Simulation summary

1. Cd2Cs2OSe2 [#2]: SevenNet-0 (machine-learned potential) unit cell volume 219.4 Å³, number of formula units Z 1, volume per atom 31.34 Å³
2. B4CoLu [#63]: r2SCAN conventional cell volume (24 atoms) 213.1 Å³
3. Cs2I4InRb [#10]: mBEEF unit cell volume (Z = 1) 437.0 Å³
4. fct CoPt: LDA unit cell volume (2 atoms) 25.18 Å³
5. O8Rb3Ta [#121]: PET-OMAD-S (machine-learned potential) volume of the conventional unit cell 396.4 Å³, number of formula units Z 2
6. Ba2CaSrNb2O9 [P-3m1]: MACE-MPA-0 (machine-learned potential) unit cell volume 240.5 Å³, number of atoms in the cell 15
7. Ag4Ba2InSn3 [#115]: PET-OMAD-S (machine-learned potential) volume of the conventional unit cell (10 atoms) 257.6 Å³, volume per atom 25.76 Å³
8. GaInPSb [#25]: CHGNet 0.3.0 (machine-learned potential) (remark: doubtful: it relaxed to a cell whose proportions differ from the given one's by over 8%) unit cell volume 218.8 Å³, number of atoms in the cell 8